Simulation summary

[r²SCAN+D3(BJ)] copper trifluoride in C2/m, -1.6% biaxial strain in the (001) plane: longest Cu–X distance (X = first-shell neighbor) = 1.888 Å, relative change in the (001) interplanar spacing = 1.058 %
[DFT (r2SCAN)] Cu2ZnSiSe2Te2 in Fmm2, -1% uniaxial strain along [001]: longest Cu–X distance (X = first-shell neighbor) = 2.541 Å, average transverse strain = 0.376 %